We ran HSE on a vacancy on the Zr site (V_Zr) in Zr0.3333O0.6667 glass (remark: this method missed its lab check; a learned potential made the glass) and found that its SD of vertical charge transition level from E_VBM across defect sites (q: -3 → -4) is 0.31 eV and its SD of vertical charge transition level from E_VBM across defect sites (q: -4 → -3) is 0.06 eV.
When interstitial Cu in amorphous In2O3 is calculated with HSE (remark: this method missed its lab check; a learned potential made the glass; often inside a band), the SD of vertical charge transition level from E_VBM across defect sites (q: +2 → +3) is 0.15 eV.
We ran HSE on Gd on La's site in amorphous La2O3 (remark: this method missed its lab check; a learned potential made the glass) and found that its SD of vertical charge transition level from E_VBM across defect sites (q: +1 → 0) is 0.30 eV.
When Gd incorporated on the La site (Gd_La) in La0.1818Si0.1818O0.6364 glass is calculated with HSE (remark: this method missed its lab check; a learned potential made the glass), the SD of vertical charge transition level from E_VBM across defect sites (q: +1 → 0) is 0.74 eV.